r2SCAN run on RhIr5 [P4/mmm] finished: elastic constant C11 = 692 GPa, elastic constant C12 = 158 GPa, elastic constant C13 = 241 GPa, elastic constant C33 = 598 GPa, elastic constant C44 = 262 GPa, elastic constant C66 = 182 GPa
r2SCAN run on Sr2Ag [C2/m] finished: elastic constant C46 = -0.9 GPa
r2SCAN run on Ca3MoN4 [Pmn2_1] finished: elastic constant C44 = 58.6 GPa, elastic constant C55 = 62.3 GPa, elastic constant C66 = 12.9 GPa
r2SCAN+rVV10 run on InSn3Bi [P2_1/m] finished: elastic constant C46 = -5.5 GPa
r2SCAN run on SrPdGaSi2 [I-4m2] finished: elastic constant C11 = 143 GPa, elastic constant C12 = 57.3 GPa, elastic constant C13 = 60.6 GPa, elastic constant C33 = 174 GPa, elastic constant C66 = 35.7 GPa
r2SCAN+rVV10 and r2SCAN run on Sr3SnSe4 [Pmm2] finished: elastic constant C44 = 16.5 GPa, elastic constant C55 = 43.4 GPa, elastic constant C66 = 17.9 GPa
r2SCAN+rVV10 run on RhSb3S8 [R-3m] finished: elastic constant C11 = 119 GPa, elastic constant C12 = 43.3 GPa, elastic constant C13 = 14.7 GPa, elastic constant C33 = 37.2 GPa, elastic constant C44 = 13.6 GPa, elastic constant C14 = 3.9 GPa
r2SCAN+U run on Co3Fe(PO4)4 [Pm] finished: elastic constant C11 = 143 GPa, elastic constant C12 = 5.4 GPa, elastic constant C13 = 66.7 GPa, elastic constant C22 = 121 GPa, elastic constant C23 = 1.5 GPa, elastic constant C33 = 177 GPa
r2SCAN run on NiCu5Zn [Cm] finished: elastic constant C44 = 89.7 GPa, elastic constant C55 = 51.4 GPa, elastic constant C66 = 89.4 GPa, elastic constant C15 = -35.6 GPa, elastic constant C25 = 0.4 GPa, elastic constant C35 = 35.3 GPa
r2SCAN run on nickel beryllide [Pm-3m] finished: elastic constant C11 = 225 GPa, elastic constant C12 = 186 GPa, elastic constant C44 = 155 GPa
r2SCAN run on PdGaAl2 [P21/m] finished: elastic constant C46 = -7.7 GPa
r2SCAN run on HfPt5Au2 [I4/mmm] finished: elastic constant C11 = 283 GPa, elastic constant C12 = 171 GPa, elastic constant C13 = 191 GPa, elastic constant C33 = 259 GPa, elastic constant C44 = 76.4 GPa, elastic constant C66 = 83.1 GPa